First-principles data

At the OFR2 level, a neutral Se vacancy (site 5 of 7) in SnPt₃SSe₇ in P3m1 (48-atom supercell, referenced to the pure elements) (remark: doubtful: it includes the strain energy of another functional's geometry) shows a formation energy E_f of 2.16 eV.
According to DFT (PBEsol), a neutral Hf-on-Sc antisite in Sc2HfZn6 in P6/mmm (27-atom cell, from the pure elements) has a formation energy E_f of 0.41 eV.
At the DFT (r2SCAN) level, a neutral Y vacancy in lanthanum yttrium oxide (LaY₇O₁₂) in C2/c (4e site (0, 0.22, 0.25), under Y-rich conditions) shows a formation energy E_f of 13.54 eV.
According to DFT (r2SCAN), a neutral C vacancy in chromium manganese carbide (CrMn₂C) in Cmcm (24-atom supercell, referenced to the pure elements) has a formation energy E_f of 0.81 eV.
According to r2SCAN+rVV10, a neutral Sb vacancy in InAlSb2 in I-42d (Sb-rich) has a formation energy E_f of 3.32 eV.
At the DFT (r2SCAN) level, a neutral Ni vacancy in Ni2ZrAl in Fm-3m (Ni-rich) shows a formation energy E_f of 0.69 eV.
At the DFT (r2SCAN) level, a neutral Ag interstitial in Mg4Pt2Ag in R-3m (28-atom cell, from the pure elements) shows a formation energy E_f of -0.03 eV.
According to hybrid DFT (HSE06), a neutral O vacancy in magnesium scandium aluminum oxide (MgScAlO₄) in R3m (O-rich) has a formation energy E_f of 6.50 eV.
At the r2SCAN+rVV10 level, a neutral Te vacancy (site 2 of 2) in ordered PtS₀.₂₅Se₁.₂₅Te₀.₅ in Pm (24-atom supercell, referenced to the pure elements) (remark: doubtful: it includes the strain energy of another functional's geometry) shows a formation energy E_f of 2.03 eV.
According to DFT (r2SCAN), a neutral P vacancy (site 1 of 6) in indium gallium phosphide (In₂GaP₃) in Cm (36-atom supercell, referenced to the pure elements) (remark: doubtful) has a formation energy E_f of 3.14 eV.
At the DFT (r2SCAN) level, a neutral Au vacancy in Ca2AuSi3 in Fmmm (Au-rich) shows a formation energy E_f of 2.22 eV.
At the r2SCAN+rVV10 level, a neutral Te vacancy in copper magnesium tin telluride (Cu₂MgSnTe₄) in I4̄2m (Te-rich) shows a formation energy E_f of 1.96 eV.
According to DFT (r2SCAN), a neutral W vacancy (next to 4 Ta and 4 W) in TiTaW₂ intermetallic in F4̄3m (32-atom supercell, referenced to the pure elements) has a formation energy E_f of 3.72 eV.
According to DFT (r2SCAN), a neutral Ga vacancy (site 4 of 7) in ordered In₀.₁₂₅Ga₀.₈₇₅As₀.₃₇₅Sb₀.₆₂₅ in Pm (32-atom supercell, referenced to the pure elements) has a formation energy E_f of 2.19 eV.
At the hybrid DFT (HSE06) level, a neutral W vacancy (next to 3 S and 3 Se) in W3MoS6Se2 in P-6m2 (36-atom cell, from the pure elements) (remark: doubtful: it includes the strain energy of another functional's geometry) shows a formation energy E_f of 6.23 eV.
According to r2SCAN+SOC, neutral Si on the Mo site (next to 9 Ge and 1 Si) in ordered W₀.₂₅Mo₀.₇₅Ge₁.₂₅Si₀.₇₅ in P4mm (48-atom supercell, referenced to the pure elements) (remark: doubtful: it includes the strain energy of another functional's geometry) has a formation energy E_f of 4.75 eV.
According to PET-OMat-S+D3(BJ) (machine-learned potential), a neutral K vacancy (8-fold site) in K2As3 in Fmmm (30-atom cell, K-rich) has a formation energy E_f of 1.73 eV.
At the hybrid DFT (HSE06) level, a neutral As vacancy (site 1 of 3) in GaAl5As4Sb2 in P2 (24-atom cell, from the pure elements) (remark: doubtful: it includes the strain energy of another functional's geometry) shows a formation energy E_f of 4.13 eV.
At the DFT (r2SCAN) level, a neutral H interstitial in Be12Pd in I4/mmm (52-atom cell, Be-rich) shows a formation energy E_f of 1.23 eV.
According to DFT (LDA), a neutral native Se interstitial in ordered MgSe₀.₅Te₀.₅ in R3m (52-atom supercell, referenced to the pure elements) (remark: doubtful: it includes the strain energy of another functional's geometry) has a formation energy E_f of 0.60 eV.
At the DFT (r2SCAN) level, a neutral Se vacancy in ordered PbS₀.₅Se₀.₅ in P4/mmm (32-atom supercell, referenced to the pure elements) shows a formation energy E_f of 2.40 eV.
At the DFT (LDA) level, a neutral Sb vacancy in USbTe in P4/nmm (24-atom supercell, referenced to the pure elements) (remark: doubtful: it includes the strain energy of another functional's geometry) shows a formation energy E_f of 1.48 eV.
At the rev-vdW-DF2 level, a neutral H interstitial in LaRuGe in P4/nmm (24-atom cell, from the pure elements) (remark: doubtful: it includes the strain energy of another functional's geometry) shows a formation energy E_f of -0.57 eV.
At the DFT (r2SCAN) level, neutral Ga on the Y site in Mg₃Y₃CuZnGa in P3 (27-atom supercell, referenced to the pure elements) shows a formation energy E_f of 1.74 eV.